Simulation summary

Formula & Functional & Work of separation [J/m²] & Shortest distance across [Å] & Interface dipole [eV] \\
\hline
AlN (10$\bar{1}$0) covered by BeSiN$_2$ (010) & r2SCAN+rVV10 & 2.61 & 1.81 & 0.873 \\